DFT results

| Crystal | Space group | System | Functional | Remark | E_form [eV atom⁻¹] |
|---|---|---|---|---|---|
| AgGaS3Zn | No. 8 | - | r2SCAN | - | -0.7 |
| AlIn3ScTe6Y | No. 1 | - | BEEF-vdW | doubtful: it includes the strain energy of another functional's geometry | -0.7 |
| CaMgSe2 | R3m | - | PBEsol | - | -1.6 |
| PtTaTi2 | No. 40 | - | r2SCAN | - | -0.6 |
| SrNiPtGe | P2/c | 2 + 2 superlattice | r2SCAN | - | -0.6 |
| Mg4ZnCd3Al4 | P-43m | - | PBEsol | - | 0.1 |
| Al6Mo2Sc7Ti | No. 5 | - | r2SCAN | doubtful: it includes the strain energy of another functional's geometry | -0.4 |
| BrClMn | No. 12 | - | r2SCAN+U+rVV10 | - | -1.4 |